When IrTiBa (space group P4/nmm, tetragonal) is calculated with r²SCAN, the states at the Fermi level per eV per atom of its element (Ba 5d) is 0.87, the states at the Fermi level per eV per atom of its element (Ti 3d) is 1.22 and the states at the Fermi level per eV per atom of its element (Ir 5d) is 0.19.

When InAg$_{10}$Mg$_6$ (space group P$\bar{3}$1m, trigonal) is calculated with r²SCAN, the mean Bader basin volume (Mg) is 6.2 Å³, the mean Bader basin volume (Ag) is 24.9 Å³ and the mean Bader basin volume (In) is 27.3 Å³.

When V on Zr's site in amorphous Zr2Al2O7 (mean over sites) is calculated with HSE (remark: this method missed its lab check; a learned potential made the glass), the vertical level above valence band (charge +1 to 0) is 3.23 eV, the vertical level below conduction band (charge +1 to 0) is 2.04 eV, the vertical level above valence band (charge 0 to +1) is 0.65 eV, the vertical level below conduction band (charge 0 to +1) is 4.62 eV, the vertical level above valence band (charge 0 to -1) is 4.37 eV and the vertical level below conduction band (charge 0 to -1) is 0.90 eV.

When a Te vacancy defect ($\mathrm{Vac_{Te}}$) in CdCu$_2$GeTe$_2$Se$_2$ (space group Fmm2, orthorhombic) (at the defect's most favorable μ limit) is calculated with r2SCAN+rVV10 with HSE06 band edges (remark: further charges may be stable), the formation energy with Fermi level in mid gap is 1.48 eV.

When Li2VI4 (space group Cmmm) is calculated with r2SCAN+U+rVV10, the sizes of spin moments (with spin-orbit coupling, V) is 2.71 μB.

We ran r²SCAN on AlScAg$_2$O$_4$ (space group P$\bar{3}$m1, trigonal) and found that its shear modulus is 45.9 GPa, its Young's modulus is 125 GPa, its Poisson ratio is 0.36, its density is 5.90 g/cm³, its hydrostatic bulk modulus is 146 GPa and its universal anisotropy index is 7.1.

When SnCuNb$_2$ (space group P4/mmm, tetragonal) is calculated with r²SCAN, the elastic constant (C11) is 184 GPa, the elastic constant (C12) is 184 GPa, the elastic constant (C13) is 114 GPa, the elastic constant (C33) is 246 GPa, the elastic constant (C44) is 102 GPa and the elastic constant (C66) is 116 GPa.

When SrGe$_3$Cl$_8$ (space group Cm, monoclinic) is calculated with HSE, the computed band gap is 3.2 eV.

When Co$_2$Na$_5$S$_4$Br (space group I4mm, tetragonal) (at a temperature of 300 K) is calculated with r²SCAN, the median free path (heat carriers) is 14 nm, the median speed (heat carriers) is 2.3 km/s and the median lifetime (heat carriers) is 5.5 ps.

We ran AM05 on Cd4HgSe2Te3 (space group Imm2) and found that its energy of formation is -0.4 eV per atom.

We ran MACE-MPA-0 (machine-learned potential) on MnRu2Y2 (space group No. 71) (remark: without LO-TO splitting) and found that its top optical phonon is 183 cm⁻¹.

When henmilite Ca2Cu[B(OH)4]2(OH)4 (space group P-1) is calculated with HSE, the sizes of the largest moments within atomic spheres (Cu) is 0.73 μB.